DFT results

compound & space group & theory & result \\
\hline
LuIrPt2Si & P4mm & PBEsol & unit cell volume 85.00 Å³; number of formula units Z 1 \\
In$_{5}$CN$_{4}$ & No. 87 & r2SCAN & cell volume V 258.1 Å³; number of atoms in the cell 20 \\
LiIn$_{2}$BiSe$_{2}$ & No. 119 & PBEsol & unit cell volume 352.7 Å³; number of formula units Z 2 \\
Sr6AsPSb2 & Pmm2 & PBEsol+D3 & cell volume V (10 atoms) 330.9 Å³ \\